Simulation summary

According to r²SCAN+SOC, the point defect Na_Zr in ordered Hf0.5Zr0.5As0.5P0.5 in P6_3mc (1 in 8) (remark: doubtful: it includes the strain energy of another functional's geometry) has an energy of substitution of 2.5 eV.

At the MACE-MPA-0 (machine-learned potential) level, the point defect Be_Se in β-InSe in P6_3/mmc (1 in 16) (remark: doubtful: it includes the strain energy of another functional's geometry) shows an energy of substitution of 3.7 eV.

According to r2SCAN, As substituting for Se (next to 2 Bi, 3 In and 1 La) in LaIn2BiSe4 in P2/m (1 in 16) has an energy of substitution of 1.2 eV.

At the r²SCAN+rVV10 level, the point defect Sb_C in 3R beta-CCuNS in R3m (1 in 8) (remark: doubtful: it includes the strain energy of another functional's geometry) shows an energy of substitution of 2.3 eV.

According to LDA, N substituting for O (site 8 of 8) in MgZn3W4O16 in P2 (1 in 32) (remark: doubtful: it includes the strain energy of another functional's geometry) has an energy of substitution of 4.8 eV.

According to SevenNet-l3i5 (machine-learned potential), the point defect Bi_W in BW2 in I4/mcm (1 in 16) has an energy of substitution of 3.7 eV.

According to r2SCAN, Cd substituting for In in SrHg2In2 in I4/mmm (1 in 10) has an energy of substitution of 0.1 eV.

According to PET-OMat-S (machine-learned potential), Sb substituting for Bi in LiBi in P4/mmm (1 in 16) has an energy of substitution of -0.1 eV.

According to optPBE-vdW, the point defect Hg_Zn in ordered Cd0.5Zn0.5SiAs2 in I-4 (1 in 8) (remark: doubtful: it includes the strain energy of another functional's geometry) has an energy of substitution of 1.0 eV.

At the PBEsol+D3 level, the point defect Te_As (site 3 of 3) in AlAs3Ga5Sb3 in Cm (1 in 9) (remark: doubtful: it includes the strain energy of another functional's geometry) shows an energy of substitution of 0.7 eV.

At the PET-OMat-S+D3(BJ) (machine-learned potential) level, the point defect Ge_Sn (site 5 of 5) in ordered SnS1.8Se0.2 in P3m1 (1 in 15) shows an energy of substitution of 0.8 eV.

At the r2SCAN level, the point defect Sn_Mg (site 1 of 2) in FeMg2Rh4Zr in P4/mmm (1 in 8) shows an energy of substitution of -0.1 eV.

According to mBEEF, the point defect P_N in LaN2V in P3_1 (1 in 18) (remark: doubtful: it includes the strain energy of another functional's geometry) has an energy of substitution of 1.7 eV.

According to r2SCAN, the point defect Sn_Ti in AgTi2 in I4/mmm (1 in 18) has an energy of substitution of -0.3 eV.

According to LDA, the point defect Zr_Sn in Hf2SSe5Sn in P3m1 (1 in 4) (remark: doubtful: it includes the strain energy of another functional's geometry) has an energy of substitution of -2.4 eV.

According to SOGGA, the point defect Zr_Sc in Ge2InO7Sc in C2 (1 in 4) (remark: doubtful: it includes the strain energy of another functional's geometry) has an energy of substitution of 1.3 eV.

At the HSE06 level, P substituting for O (next to 1 Te) in Bi6TeO12 in R-3 (1 in 24) shows an energy of substitution of 4.6 eV.

According to PBEsol, the point defect Ge_Mn in L12 MnPt3 in Pm-3m (1 in 8) has an energy of substitution of 0.2 eV.

According to SevenNet-0 (machine-learned potential), the point defect Si_Ir in D019 Ir3Mo (1 in 18) has an energy of substitution of -0.5 eV.

According to r2SCAN, the point defect Na_Hf in ordered Hf0.5Ti0.5Al in P4/mmm (1 in 8) has an energy of substitution of 2.1 eV.

At the MACE-MPA-0 (machine-learned potential) level, Zn substituting for Cu in 2H-CuAlO2 in P63/mmc (1 in 8) shows an energy of substitution of -0.1 eV.

At the HSE06 level, the point defect Mn_Si in O3SiZn in Ibam (1 in 8) (remark: doubtful: it includes the strain energy of another functional's geometry) shows an energy of substitution of 5.3 eV.

According to HSE06, the point defect Nb_V in GaNi2V in I4/mmm (1 in 8) (remark: doubtful) has an energy of substitution of -0.2 eV.

At the vdW-DF2 level, the point defect Al_Sn in Nb5Sn in C2/m (1 in 4) shows an energy of substitution of -0.7 eV.